First-principles data

At the r2SCANh level, In2V2O7 [C2/m] shows a calculated minimum direct band gap of 1.65 eV, a calculated E_gap with SO coupling of 1.41 eV, a theoretical density of 5.07 g/cm3 and an energy above the convex hull of competing phases of 27 meV atom⁻¹. At the HSE06 level, CaGa2Se4 [I422] shows a calculated minimum direct band gap of 2.84 eV and a calculated E_gap with SO coupling of 2.59 eV. At the r2SCAN level, TlGa₂F₉ [P321] shows a calculated minimum direct band gap of 3.99 eV and a calculated E_gap with SO coupling of 3.90 eV. At the HSE06 level, CuAlTeS [Cc] shows a calculated minimum direct band gap of 2.49 eV. At the HSE06 level, InAl₂N₃ [Cmc2₁] shows a calculated minimum direct band gap of 3.55 eV, a theoretical density of 4.94 g/cm3 and an energy above the convex hull of competing phases of 34 meV atom⁻¹. At the r2SCAN level, CaEu(OH)₂Br₂ [P3m1] shows a calculated minimum direct band gap of 1.04 eV. According to HSE06, Sr2CuIrO6 [I4/m] has a calculated minimum direct band gap of 1.78 eV. At the HSE06 level, MoP₂O₆ [P2₁/m] shows a calculated minimum direct band gap of 3.88 eV. According to r2SCANh, Ga₄Al₄P₆S₃ [Cmc2₁] has a calculated minimum direct band gap of 3.10 eV and a theoretical density of 3.11 g/cm3. At the HSE06 level, Na₃CoPd₃O₈ [C2/m] shows a calculated minimum direct band gap of 1.63 eV. At the r2SCAN+rVV10 level, AgAsS₂ [P2₁/c] shows a calculated minimum direct band gap of 0.79 eV. Experimentally, AgAsS2 (phase not stated) has a smallest direct gap of 2.14 eV (293 K, photoconductivity spectral maximum). According to r2SCAN+rVV10, C₁₃H₁₂Cl₂O₅ [P2₁] has a calculated minimum direct band gap of 3.12 eV.